CaCl6Rb4 [R-3c] was studied in r2SCAN+rVV10, where its enthalpy of formation equals -2.46 eV per atom.